- trigonal Sr3Sc2ZrO9 (strontium scandium zirconium oxide) (P-3m1): r²SCAN atomic volume 14.1 Å³/atom
- Pm-3m NiAl(110) on Fm-3m CaO(100): r2SCAN+rVV10 (remark: this method failed a lab check: work of separation) ideal work of separation 0.848 J/m²
- cubic V3AuC (vanadium gold carbide) (Pm-3m): r²SCAN V–C nearest-neighbor distance 2.01 Å, V–Au nearest-neighbor distance 2.84 Å
- Y4GeSb2Se (P2/m): r2SCAN+rVV10 antimony 5s occupation number per atom 1.5, centroid of the occupied Sb 5s PDOS (EF = 0) -9.19 eV, antimony 5p occupation number per atom 3.9, centroid of the occupied Sb 5p PDOS (EF = 0) -2.27 eV, selenium 4p occupation number per atom 4.7, centroid of the occupied Se 4p PDOS (EF = 0) -4.32 eV
- cubic V6PtSb (vanadium platinum antimonide) (Pm-3): r²SCAN V 3d PDOS at EF (states/eV/V atom) 1.10, Pt 5d PDOS at EF (states/eV/Pt atom) 0.34, Sb 5s PDOS at EF (states/eV/Sb atom) 0.016, Sb 5p PDOS at EF (states/eV/Sb atom) 0.14
- monoclinic K4ThSe4 (potassium thorium selenide) (C2/m): HSE compression modulus 19 GPa
- tetragonal Ni9Sn2S2 (nickel tin sulfide) (I-4m2): r²SCAN bare intraband plasma frequency ħω_p 3.09 eV, minimum Drude plasma frequency over polarization directions 1.92 eV, first (lowest) plasmon energy 17.58 eV, plasmonic figure of merit −ε′/ε″ at 633 nm 0.70, solar absorptance at zero transmittance 37 %, light transmittance τv of a 10 nm layer 31 %
- La2FeC2 (Pnma): r²SCAN principal component of the electric field gradient at the iron site 4.74 ×10²¹ V/m², asymmetry parameter of the electric field gradient at Fe 0.23
- monoclinic Li5TaO5 (lithium tantalum oxide) (C2/m), (001) surface plane: r²SCAN γ_surf 0.77 J/m²
- CrRh3 (Pm-3m): r²SCAN scattering efficiency of the strongest Raman line 0 ×10⁻⁹ per cm per sr, Raman scattering efficiency dS/dΩ summed over all modes 0 ×10⁻⁹ per cm per sr
- monoclinic Ba2TeO5 (C2/c), n-type carriers: HSE06 with spin–orbit coupling Seebeck coefficient α for a doping density of 1e+18/cm³ at 600 K -504 μV K⁻¹, Seebeck coefficient α for a doping density of 1e+19/cm³ at 600 K -309 μV K⁻¹, Seebeck coefficient α for a doping density of 1e+20/cm³ at 600 K -134 μV K⁻¹, Seebeck coefficient α for a doping density of 1e+21/cm³ at 600 K -38 μV K⁻¹
- TiTaNbRu3 (P4mm): r²SCAN atomic volume 15.4 Å³/atom